Computed values

| compound | symmetry | case | method | remark | result |
|---|---|---|---|---|---|
| Fe2BiO | I41/amd | - | DFT-r2SCAN | - | net magnetic moment μ 0.00 Bohr magnetons per atom |
| ScNb2Mn3 | P4/mmm | - | DFT-r2SCAN | - | average Bader volume per Sc atom 13.2 Å3; average Bader volume per Nb atom 17.4 Å3; average Bader volume per Mn atom 18.4 Å3 |
| La5PtAu2 | Pbam | - | DFT-r2SCAN | - | unscreened Drude plasma frequency ħω_p 2.20 eV; minimum unscreened ħω_p over polarizations 1.81 eV; lowest plasmon energy ħω_pl 11.75 eV; LSPR quality factor −ε′/ε″ (λ = 633 nm) 0.73; fraction of incident sunlight absorbed by an opaque specimen 34 %; luminous transmittance T_lum for a 10 nm thin film 33 % |
| La2Rh4Sn3Sb | P-4m2 | - | DFT-r2SCAN | - | unscreened Drude plasma frequency ħω_p 3.62 eV; minimum unscreened ħω_p over polarizations 2.41 eV; lowest plasmon energy ħω_pl 14.13 eV; LSPR quality factor −ε′/ε″ (λ = 633 nm) 0.03; fraction of incident sunlight absorbed by an opaque specimen 45 %; luminous transmittance T_lum for a 10 nm thin film 33 % |
| Ba2LaTaO6 | R-3 | under uniaxial strain of +1.5% in the [1-100] direction | BEEF-vdW | - | atomic volume 16.7 Å3/atom |
| GeAsSe | Pnna | - | r2SCAN+rVV10 | - | vib. free energy (50 K) 30 meV per atom; vib. free energy (100 K) 25 meV per atom; vib. free energy (200 K) 4 meV per atom; vib. free energy (298 K) -28 meV per atom; vib. free energy (600 K) -170 meV per atom; vib. free energy (1000 K) -416 meV per atom |
| PbGe9 | I-4m2 | - | vdW-DF-cx | - | electronic DOS in a window of about ±0.2 eV centered on the Fermi energy 0.105 states/eV per atom |
| GeAs2O7 | P-1 | - | DFT-HSE06 | - | computed Eg (direct) 4.80 eV; computed band gap with SOC 4.75 eV |
| C20H14N2O8 | P-1 | vacant H site (Va_H), Wyckoff position 2i (0.38, 0.3, 0.01), chemical potentials set by the decomposition products | r2SCAN+rVV10 with HSE06 band edges | further charges may be stable | formation energy ΔEf with the Fermi level at the center of the bandgap 1.53 eV |
| LaI2F | P6_3/mmc | - | r2SCAN shifted to the HSE06 gap + SOC | - | energy at which direct absorption first reaches 1 per micrometre 3.43 eV; computed onset energy in excess of the band gap Eg 0.06 eV; energy at which direct absorption first reaches 10 per micrometre 4.07 eV; direct absorption coefficient at 589 nm 0.00 per μm; ideal solar cell efficiency η (thickness L = 0.5 μm, direct absorption) 1.6 % |
| Ba3CaSi2O8 | P-3m1 | - | DFT-r2SCAN | - | electron occupation of the 5p subshell per barium atom 5.9; centroid of the occupied Ba 5p PDOS (E_VBM = 0) -10.61 eV; electron occupation of the 3p subshell per silicon atom 0.9; centroid of the occupied Si 3p PDOS (E_VBM = 0) -3.36 eV; electron occupation of the 2p subshell per oxygen atom 5.3; centroid of the occupied O 2p PDOS (E_VBM = 0) -1.89 eV |
| TlHgSbS3 | P2_1/m | Sb-121 Moessbauer spectrometry | r2SCAN+rVV10 | - | δ(Sb) relative to InSb -6.22 mm/s; eQV_zz(Sb) 9.56 mm/s; main component Vzz of the EFG tensor at Sb -21.8 ×10²¹ V/m²; EFG asymmetry (Sb) 0.02 |